Simulation summary

According to DFT (r2SCAN), Ga₄LaSr [#71] has an Im ε_inter at ħω = 3 eV of 13 and an Im ε_inter at ħω = 5 eV of 7.7.
According to DFT (r2SCAN), Gd₄N₂Se₃ [#12] has an energy above the convex hull of 0.0 meV per atom, an atomization energy per atom of 5.74 eV atom⁻¹ and a mass per unit volume of 6.99 g/cm^3.